wurtzite GaN (P63mc), C on Ga's site next to In on Ga's site | hybrid DFT (HSE06) (remark: shallow levels aren't counted) | highest stable q 2 e | lowest stable net charge 0 e